Computed values

With r2SCAN+rVV10, we obtain for cesium phosphide (Cs2P3) [Fmmm, no. 69] a volume of the conventional unit cell (Z = 8) of 1401 Å³ and a volume per atom of 35.02 Å³. With r²SCAN, we obtain for intermetallic SrHg4In2 [I4/mmm, no. 139] a volume of the conventional unit cell of 369.3 Å³ and a number of formula units Z of 2. With r²SCAN, we obtain for NH4ScAs2O7 [P21/c, no. 14] a volume of the conventional unit cell (Z = 4) of 712.2 Å³. With PET-OMat-S (machine-learned potential), we obtain for Pb4SiGe3 [Pm] a volume of the conventional unit cell of 258.4 Å³ and a number of formula units Z of 1.